Crystal; Space group; Method; Result
RbO2; I4/mmm; PBEsol; "resistivity times mean free path, ρλ (mean over directions) 13.44 10⁻¹⁶ Ω m²; resistivity times mean free path, ρλ (in the basal plane) 22.60 10⁻¹⁶ Ω m²; resistivity times mean free path, ρλ (along c) 7.424 10⁻¹⁶ Ω m²; Poisson's ratio (Hill average) 0.363"
modified pyrochlore RbFe2F6; -; r²SCAN; "density 3.95 g/cm³; energy above competing phases -28 meV/atom; cohesive energy 4.42 eV/atom; states at Fermi level 0.50 per eV per atom"
YNi2Si; #62; r²SCAN; "density 6.47 g/cm³; energy above competing phases 1 meV/atom; cohesive energy 5.24 eV/atom; states at Fermi level 0.46 per eV per atom"
magnesium thioaluminate; #82; DD-RSH-CAM; calculated excess of the least direct gap over the band gap by DD-RSH-CAM 0.09 eV